Calculated properties

| Formula | Symmetry | Case | Method | Remark | Result |
|---|---|---|---|---|---|
| CaZn3Al | I4mm | (100) surface, 4.2 Å film | DFT (LDA) | - | N(E) within ~0.2 eV of E_F 0.576 states/eV per atom |
| Zr6Zn23B | Fm-3m | - | DFT (r2SCAN) | - | wavelength of the dip in R(λ) 420 nm; reflectivity at the dip wavelength 50 % |
| I1 O1 Tm1 | P4/nmm, no. 129 | I_i defect, optimal growth conditions for forming the defect | r2SCAN+rVV10 with HSE06 band edges | further charges may be stable | defect formation energy at mid-gap 3.58 eV |
| ordered GaAs0.75P0.25 | P-43m, no. 215 | Va_As defect, optimal growth conditions for forming the defect | r2SCAN with HSE06 band edges | - | E_f(q = -3, E_F = E_VBM) 6.78 eV |
| Hg4BeSe5 | I-4 | holes | r2SCAN+SOC | The undoped crystal's own electrons and holes change the coefficient by 10 μV/K or more up to 10¹⁹ per cm³ at 300 K, up to 10¹⁹ at 600 K and up to 10²⁰ at 900 K, and the second set's often at heavier doping and lower temperature too. Those values, of which some even have their sign reversed, hang on the gap, and on giving electrons and holes the same relaxation time. r2SCAN usually makes a gap too narrow. HSE06 gives these bands a gap of 0.50 eV | absolute Seebeck coefficient S(T = 600 K) at doping level N = 1e+18 cm⁻³ -76 μV/K; absolute Seebeck coefficient S(T = 600 K) at doping level N = 1e+19 cm⁻³ 138 μV/K; absolute Seebeck coefficient S(T = 600 K) at doping level N = 1e+20 cm⁻³ 218 μV/K; absolute Seebeck coefficient S(T = 600 K) at doping level N = 1e+21 cm⁻³ 93 μV/K |
| FeRh4Ge2 | R-3m | (0001) surface, ending in Rh over Ge | DFT (r2SCAN) | - | local magnetic moment of the topmost Rh atoms 0.33 μ_B; local magnetic moment of the topmost Fe atoms 3.33 μ_B |
| Co1 Cr1 P1 Pt4 | P4/mmm, no. 123 | - | DFT (PBEsol) | doubtful | average volume per atom 14.1 Å^3/atom |
| MgCd7O8 | P3m1 | Li on Mg's site, in the growth that favours it most | r2SCAN with HSE06 band edges | - | defect formation energy at mid-gap 1.41 eV |